First-principles data

HgAu2K6O (C2/m, No. 12) was studied in DFT-r2SCAN, where its density of states at the Fermi level equals 0.31 per eV per atom.

PtNi3Fe4 (Pmma, No. 51) was studied in DFT-r2SCAN, where its density of states at the Fermi level equals 0.65 per eV per atom.

CuZrB (Cmcm, No. 63) was studied in DFT-r2SCAN, where its density of states at the Fermi level equals 0.27 per eV per atom.

RhCaAs (I41md, No. 109) was studied in DFT-r2SCAN, where its density of states at the Fermi level equals 0.51 per eV per atom.

Within DFT-r2SCAN, Mn3GeC (Pm-3m, No. 221) is found to have a density of states at the Fermi level of 0.67 per eV per atom.

TlLi3 (Fm-3m, No. 225) was studied in DFT-r2SCAN, where its density of states at the Fermi level equals 0.36 per eV per atom.

Within DFT-r2SCAN, GaZnY2 (P4/mmm, No. 123) is found to have a density of states at the Fermi level of 0.68 per eV per atom.

Within DFT-r2SCAN, Ni5USi3 (Pnma, No. 62) is found to have a density of states at the Fermi level of 0.67 per eV per atom.